Calculated properties

TlSnAs (R3m, No. 160)
functional: r2SCAN+rVV10
unit cell volume (hexagonal axes): 256.8 Å³
number of atoms in the cell: 9

B2 NiAl (Pm-3m)
functional: PET-OMat-S (machine-learned potential)
unit cell volume: 24.03 Å³
number of atoms in the cell: 2

InVO4 (Cmcm)
functional: DFT (LDA)
unit cell volume (24 atoms): 311.5 Å³

Y4MgCo6Ge6 (Im-3m, No. 229)
functional: DFT-r2SCAN
unit cell volume (Z = 2): 566.1 Å³
volume per atom: 16.65 Å³